DFT results

niobium (Fm-3m) | WC | conventional cell volume (4 atoms): 72.96 Å³
potassium tetrasilicate (P6_3/m) | DFT-r2SCAN | conventional cell volume (30 atoms): 361.2 Å³
Cd4SnS5 (I4/mmm) | r2SCAN+SOC | conventional cell volume (20 atoms): 421.3 Å³ | volume per atom: 21.06 Å³
Ru2GaAl (Fm-3m) | SOGGA | conventional cell volume: 210.7 Å³ | number of formula units Z: 4 | volume per atom: 13.17 Å³
ordered Mg0.25Cd0.5Zn0.25S (Pm) | DFT (LDA) | conventional cell volume (8 atoms): 176.1 Å³ | volume per atom: 22.02 Å³
Mg2TeSe (Cm) | r2SCAN+rVV10 | conventional cell volume (16 atoms): 471.7 Å³ | volume per atom: 29.48 Å³
Rb2ZnPH (P21/m) | r2SCAN+rVV10 | conventional cell volume: 263.9 Å³ | number of formula units Z: 2 | volume per atom: 26.39 Å³
Y2TeSe (R3m) | DFT-r2SCAN | conventional cell volume (hexagonal axes): 319.0 Å³ | number of formula units Z: 3
KNaCmNbO5 (P4/nmm) | DFT-r2SCAN | conventional cell volume (18 atoms): 269.1 Å³
ScHfTaO6 (P4_2nm) | r2SCAN+D3(BJ)-ATM | conventional cell volume: 216.4 Å³ | number of formula units Z: 2
V6GeGa (Pm-3) | LAK (remark: doubtful) | conventional cell volume (Z = 1): 111.3 Å³
Sn3ZnO4 (Amm2) | PBE+D3(BJ) | conventional cell volume: 278.8 Å³ | number of atoms in the cell: 16 | volume per atom: 17.42 Å³
Ge3Si2C (Cm) | GFN1-xTB (tight binding) | conventional cell volume (Z = 2): 225.4 Å³ | volume per atom: 18.78 Å³
Mg2SiO4 (P-3m1) | SOGGA | conventional cell volume: 145.8 Å³ | number of formula units Z: 2
rhombohedral LAO | r2SCAN+rVV10 | conventional cell volume (hexagonal axes, Z = 6): 324.6 Å³
ZrRh3B (Pm-3m) | HSE12s | conventional cell volume (5 atoms): 67.91 Å³
Zr4FeNiBi2 (Pm) | DFT-HSE06 | conventional cell volume (Z = 1): 165.5 Å³
HfTe5 (Cmcm) | r2SCAN+D4 | conventional cell volume: 819.4 Å³ | number of formula units Z: 4
CsCu2I3 (Cmcm) | DFT-r2SCAN | conventional cell volume (Z = 4): 876.7 Å³
sodium zinc arsenate (I-4) | SevenNet-0 (machine-learned potential) | conventional cell volume: 219.0 Å³ | number of atoms in the cell: 14
Mg5TeSe3S (R3m) | HSE06+D3 | conventional cell volume (hexagonal axes): 595.2 Å³ | number of formula units Z: 3
CuAu-I ordered In0.5Ga0.5As (P-4m2) | MACE-MPA-0 (machine-learned potential) | conventional cell volume (4 atoms): 107.1 Å³
SrAl4S7 (C2/c) | DFT-r2SCAN | conventional cell volume: 1171 Å³ | number of formula units Z: 4
ordered In0.5Ga0.5As0.5P0.5 (Cc) | PET-OMAD-S (machine-learned potential) | conventional cell volume: 382.4 Å³ | number of atoms in the cell: 16